| compound | space group | method | width of the photon-energy range with hyperbolic dispersion [eV] | interband ε2 averaged over 800–2500 nm |
|---|---|---|---|---|
| orthorhombic BaZnIn2Sn | Imm2, No. 44 | r²SCAN | 0.00 | 36 |
| rhombohedral Ca2MgPt3 | R-3m, No. 166 | r²SCAN | 0.00 | 36 |
| YCuZn | P-62m | r²SCAN | 0.00 | 38 |
| orthorhombic ScHf2CuAu2Zn3 | Amm2, No. 38 | r²SCAN | 0.00 | 32 |
| trigonal SrScZn2Ga2 | P-3m1, No. 164 | r²SCAN | 0.00 | 16 |
| rhombohedral La2Ag5Zn12 | R-3m, No. 166 | r²SCAN | 0.00 | 61 |
| monoclinic Mo2NiRh6 | C2/m, No. 12 | r²SCAN | 0.00 | 101 |
| Y3PdCu2Al3 | P-62m | r²SCAN | 0.00 | 27 |
| Ho2Ni2Sn | P4/mbm | r²SCAN | 0.00 | 38 |
| monoclinic AgBi2TeO8 | C2/m, No. 12 | r²SCAN | 0.00 | 9.8 |
| monoclinic Y2Ir2Zn3 | C2/m, No. 12 | r²SCAN | 0.00 | 43 |
| orthorhombic PdAu3Bi4 | Pmm2, No. 25 | r²SCAN | 0.00 | 43 |
| orthorhombic Pd2PtGe | Fmmm, No. 69 | r²SCAN | 0.00 | 45 |
| tetragonal CuGaAl2 | P4/mmm, No. 123 | r²SCAN | 0.00 | 49 |
| orthorhombic Ba6PdAg5 | Cmmm, No. 65 | r²SCAN | 0.00 | 2.5 |
| monoclinic Sr2Mg3Cu2 | C2/m, No. 12 | r²SCAN | 0.00 | 39 |